Computed values

compound  space group  system  theory  remark  result
SrTiN2  No. 129  Ti antisite on the Sr site  r2SCAN with HSE06 band edges  further charges may be stable  unpaired electrons (charge +2) 0.00; unpaired electrons (charge +1) 1
TiVW  Imma  -  r²SCAN  -  bulk modulus 193 GPa
antiperovskite Ca3BiN  -  missing N atom  r2SCAN with HSE06 band edges  further charges may be stable  zero phonon line (electron capture at charge +2) 0.53 eV; relaxation energy (electron capture at charge +2) 0.21 eV; emission peak if radiative (electron capture at charge +2) 0.32 eV; emission width at 300 K (electron capture at charge +2) 0.24 eV
Y6WBi2  No. 189  -  r2SCAN+rVV10  -  sizes of spin moments (with spin-orbit coupling, W) 0.44 μB; net spin moment (with spin-orbit coupling) 0.70 μB per formula unit
KAu2  No. 227  -  GGA-PBEsol  -  energy of formation -0.25 eV per atom
zinc-blende ZnS  F-43m  -  r2SCAN+rVV10 with the gap of HSE06, with independent particles  -  film's extinction coefficient k at 193 nm 0.80; film's refractive index n at 193 nm 3.17
AgCu2TaTe4  No. 111  -  HSE06  -  calculated band gap 1.67 eV
CdAlAsSe  No. 160  electrons as charge carriers  r2SCAN+SOC  -  Seebeck coefficient at 900 K (doping 1e+18 per cm³) -376 μV/K; Seebeck coefficient at 900 K (doping 1e+19 per cm³) -191 μV/K; Seebeck coefficient at 900 K (doping 1e+20 per cm³) -76 μV/K